Simulation summary

| compound | space group | functional | remark | net magnetic moment [μB/formula unit] |
|---|---|---|---|---|
| TaTe2 | P63/mmc | r2SCAN+rVV10 | - | 0.00 |
| MnTi₂S₄ | C2/m | vdW-DF-cx | - | 3.33 |
| Mo₂N₃ | Cmcm | PBEsol | - | 0.00 |
| ZnCdCu2F8 | Cmme | r²SCAN | another spin order may be lower | 2.00 |
| Co₂AlB₂ | Cmmm | r²SCAN | - | 0.00 |
| Ti₂MnFe₃ | R3̄m | r²SCAN | - | 6.83 |
| Tm₃Sb₅O₁₂ | I4̄3m | r²SCAN | 4f moments left out | 0.00 |
| Ti4Ni3Pd9 | P63/mmc | r²SCAN | - | 0.00 |
| Fe₃WO₆ | R3̄ | r2SCAN+U | the magnetic order is undecided | 0.00 |
| RuNi₂Cu₂ | C2/m | PBEsol | another spin order may be lower | 1.85 |
| TlCN | R3m | r²SCAN | - | 0.00 |
| Ba₃GeO | Pm3̄m | PBE | - | 0.00 |
| Zr₃NbCuAl | C2 | PBE | - | 0.00 |
| CeB₆ | Pm3̄m | PBE | other calculations of this phase find no net moment | 0.72 |
| Ca₂Ag | Pnma | r2SCAN+rVV10 | - | 0.00 |
| Tl₂Cu₂HfSe₄ | P4₂/mcm | r2SCAN+rVV10 | - | 0.00 |